Simulation summary

Task: estimate the SevenNet-0 (machine-learned potential) result for Al$_2$LiKSi$_2$ (P4mm, #99).
Answer: formation energy -0.1 eV per atom